1. AcRhPuO6 (P312, No. 149): r2SCAN+U rhodium 4d occupation number per atom 7.1, occupied Rh 4d band centre relative to the VBM -2.86 eV, actinium 6d occupation number per atom 0.9, occupied Ac 6d band centre relative to the VBM -3.89 eV, actinium 5f occupation number per atom 0.4, occupied Ac 5f band centre relative to the VBM -3.20 eV
2. PdCuGe (C2/m, No. 12): r2SCAN germanium 4p occupation number per atom 2.9, centroid of the occupied Ge 4p PDOS (E_F = 0) -4.19 eV
3. RbTaOBr2Cl2 (C2, No. 5): r2SCAN+rVV10 rubidium 4p occupation number per atom 6.0, occupied Rb 4p band centre relative to the VBM -9.14 eV, tantalum 5d occupation number per atom 2.7, occupied Ta 5d band centre relative to the VBM -3.32 eV, oxygen 2p occupation number per atom 4.8, occupied O 2p band centre relative to the VBM -3.08 eV
4. C14H20ClN (P21): r2SCAN+rVV10 carbon 2p occupation number per atom 2.9, occupied C 2p band centre relative to the VBM -4.50 eV, hydrogen 1s occupation number per atom 0.7, occupied H 1s band centre relative to the VBM -5.08 eV, nitrogen 2p occupation number per atom 3.3, occupied N 2p band centre relative to the VBM -6.90 eV
5. Gd3BiO7 (P-1, No. 2): r2SCAN gadolinium 5d occupation number per atom 1.1, occupied Gd 5d band centre relative to the VBM -2.33 eV, gadolinium 4f occupation number per atom 7.1, occupied Gd 4f band centre relative to the VBM -2.21 eV, bismuth 6s occupation number per atom 1.0, occupied Bi 6s band centre relative to the VBM -8.82 eV
6. Ni12Zn3Al (P4/mmm): r2SCAN nickel 3d occupation number per atom 8.9, centroid of the occupied Ni 3d PDOS (E_F = 0) -1.91 eV, zinc 3d occupation number per atom 10, centroid of the occupied Zn 3d PDOS (E_F = 0) -7.26 eV, aluminum 3p occupation number per atom 2.5, centroid of the occupied Al 3p PDOS (E_F = 0) -4.31 eV
7. Mg2WO5 (Cmcm): r2SCAN tungsten 5d occupation number per atom 3.0, occupied W 5d band centre relative to the VBM -4.59 eV, oxygen 2p occupation number per atom 5.1, occupied O 2p band centre relative to the VBM -2.44 eV
8. Pd8PtAu3 (P-1, No. 2): r2SCAN palladium 4d occupation number per atom 9.3, centroid of the occupied Pd 4d PDOS (E_F = 0) -2.29 eV, platinum 5d occupation number per atom 9.0, centroid of the occupied Pt 5d PDOS (E_F = 0) -2.79 eV, gold 5d occupation number per atom 9.7, centroid of the occupied Au 5d PDOS (E_F = 0) -4.02 eV
9. AcTh2GeN5 (I4/mcm, No. 140): r2SCAN actinium 6d occupation number per atom 1.2, occupied Ac 6d band centre relative to the VBM -2.49 eV, actinium 5f occupation number per atom 0.4, occupied Ac 5f band centre relative to the VBM -2.05 eV, thorium 6d occupation number per atom 1.7, occupied Th 6d band centre relative to the VBM -2.84 eV
10. C20H28CuNa2O26 (C2/m): r2SCAN+rVV10 oxygen 2p occupation number per atom 4.8, occupied O 2p band centre relative to the VBM -4.51 eV
11. AgCuIrO4 (Imma, No. 74): r2SCAN+U silver 4d occupation number per atom 9.7, centroid of the occupied Ag 4d PDOS (E_F = 0) -2.44 eV, copper 3d occupation number per atom 9.3, centroid of the occupied Cu 3d PDOS (E_F = 0) -4.06 eV, iridium 5d occupation number per atom 6.5, centroid of the occupied Ir 5d PDOS (E_F = 0) -3.96 eV
12. RhIrZnIn (F-43m, No. 216): r2SCAN rhodium 4d occupation number per atom 8.5, centroid of the occupied Rh 4d PDOS (E_F = 0) -2.17 eV, iridium 5d occupation number per atom 8.3, centroid of the occupied Ir 5d PDOS (E_F = 0) -2.32 eV, zinc 3d occupation number per atom 10, centroid of the occupied Zn 3d PDOS (E_F = 0) -6.99 eV
13. Ba3FeNb2O9 (C2/m, No. 12): r2SCAN+U oxygen 2p occupation number per atom 5.0, occupied O 2p band centre relative to the VBM -3.62 eV
14. Ti6VGa5 (P2/m, No. 10): r2SCAN gallium 4p occupation number per atom 2.5, centroid of the occupied Ga 4p PDOS (E_F = 0) -3.04 eV
15. GeSb3Se6 (R3, No. 146): r2SCAN+rVV10 selenium 4p occupation number per atom 4.4, centroid of the occupied Se 4p PDOS (E_F = 0) -2.56 eV
16. Mg14FeSn (P-6m2): r2SCAN iron 3d occupation number per atom 6.8, centroid of the occupied Fe 3d PDOS (E_F = 0) -2.95 eV, tin 5s occupation number per atom 1.8, centroid of the occupied Sn 5s PDOS (E_F = 0) -7.57 eV, tin 5p occupation number per atom 4.2, centroid of the occupied Sn 5p PDOS (E_F = 0) -3.00 eV
17. Ca4Zn3Al (R-3m, No. 166): r2SCAN zinc 3d occupation number per atom 10, centroid of the occupied Zn 3d PDOS (E_F = 0) -7.18 eV, aluminum 3p occupation number per atom 3.4, centroid of the occupied Al 3p PDOS (E_F = 0) -1.26 eV
18. Cs2AgF3 (C2/c): r2SCAN cesium 5p occupation number per atom 5.9, occupied Cs 5p band centre relative to the VBM -6.75 eV, silver 4d occupation number per atom 9.9, occupied Ag 4d band centre relative to the VBM -1.48 eV, fluorine 2p occupation number per atom 5.8, occupied F 2p band centre relative to the VBM -2.50 eV
19. Ca2Ag (P-62m): r2SCAN silver 4d occupation number per atom 9.9, centroid of the occupied Ag 4d PDOS (E_F = 0) -5.01 eV
20. SrAg2Al (P63/mmc, No. 194): r2SCAN silver 4d occupation number per atom 9.8, centroid of the occupied Ag 4d PDOS (E_F = 0) -5.30 eV, aluminum 3p occupation number per atom 3.0, centroid of the occupied Al 3p PDOS (E_F = 0) -2.19 eV
21. LiAg5Cl8 (I-4, No. 82): r2SCAN silver 4d occupation number per atom 9.7, centroid of the occupied Ag 4d PDOS (E_F = 0) -2.58 eV, chlorine 3p occupation number per atom 5.6, centroid of the occupied Cl 3p PDOS (E_F = 0) -2.81 eV
22. C8H14B2F8N2 (P21/c, No. 14): r2SCAN+rVV10 nitrogen 2p occupation number per atom 3.1, occupied N 2p band centre relative to the VBM -5.74 eV, fluorine 2p occupation number per atom 5.6, occupied F 2p band centre relative to the VBM -2.16 eV
23. PdPtAuZn (P4mm): r2SCAN zinc 3d occupation number per atom 10, centroid of the occupied Zn 3d PDOS (E_F = 0) -7.16 eV
24. C4H6N8O8 (P21, No. 4): r2SCAN+rVV10 nitrogen 2p occupation number per atom 2.4, occupied N 2p band centre relative to the VBM -5.48 eV
25. Mg7Al (Fm-3m, No. 225): r2SCAN aluminum 3p occupation number per atom 3.4, centroid of the occupied Al 3p PDOS (E_F = 0) -2.57 eV
26. SrCaCrNbO6 (Pc, No. 7): r2SCAN+U chromium 3d occupation number per atom 4.1, occupied Cr 3d band centre relative to the VBM -2.21 eV, niobium 4d occupation number per atom 2.6, occupied Nb 4d band centre relative to the VBM -4.49 eV, oxygen 2p occupation number per atom 5.1, occupied O 2p band centre relative to the VBM -2.99 eV
27. Ba6Pt2S (R-3, No. 148): r2SCAN barium 5p occupation number per atom 6.0, centroid of the occupied Ba 5p PDOS (E_F = 0) -14.36 eV, platinum 5d occupation number per atom 9.5, centroid of the occupied Pt 5d PDOS (E_F = 0) -2.96 eV, sulfur 3p occupation number per atom 5.5, centroid of the occupied S 3p PDOS (E_F = 0) -3.51 eV
28. C6H7BrO4 (P-1, No. 2): r2SCAN+rVV10 carbon 2p occupation number per atom 2.5, occupied C 2p band centre relative to the VBM -4.51 eV, hydrogen 1s occupation number per atom 0.7, occupied H 1s band centre relative to the VBM -4.77 eV, oxygen 2p occupation number per atom 4.6, occupied O 2p band centre relative to the VBM -3.60 eV
29. NiPS (P21/c, No. 14): r2SCAN nickel 3d occupation number per atom 8.7, centroid of the occupied Ni 3d PDOS (E_F = 0) -3.27 eV, phosphorus 3p occupation number per atom 3.4, centroid of the occupied P 3p PDOS (E_F = 0) -4.78 eV, sulfur 3p occupation number per atom 4.5, centroid of the occupied S 3p PDOS (E_F = 0) -5.07 eV
30. LaNi5As2 (Immm): r2SCAN lanthanum 5d occupation number per atom 2.4, centroid of the occupied La 5d PDOS (E_F = 0) -2.95 eV, lanthanum 4f occupation number per atom 0.2, centroid of the occupied La 4f PDOS (E_F = 0) -1.93 eV, nickel 3d occupation number per atom 8.8, centroid of the occupied Ni 3d PDOS (E_F = 0) -1.99 eV
31. As10Te3 (R-3m, No. 166): r2SCAN+rVV10 tellurium 5p occupation number per atom 4.0, centroid of the occupied Te 5p PDOS (E_F = 0) -3.50 eV
32. C10H11N3O5 (P-1, No. 2): r2SCAN+rVV10 nitrogen 2p occupation number per atom 3.2, occupied N 2p band centre relative to the VBM -5.75 eV